Simulation summary

[r²SCAN with HSE06 band edges] La₂YRhO₆ (P2₁/c), V_O defect, 4e site, x = 0.15, y = 0.04, z = 0.26, in the growth limit that most favours the defect (remark: further charges may be stable): charge-state +2 formation energy (EF at the VB maximum) = 0.79 eV, charge-state +1 formation energy (EF at the VB maximum) = 1.47 eV, charge-state 0 formation energy (EF at the VB maximum) = 2.76 eV
[LDA+U] NaCoF6 (R-3): computed band gap = 0.00 eV
[r²SCAN+U] CsLiUCl6 (P312): effective mass of electrons = 35.00 mₑ
[r²SCAN+rVV10] TaOF₃ (Cmcm): mean Ta on-site force constant = 678 N/m, mean O on-site force constant = 291 N/m, mean F on-site force constant = 160 N/m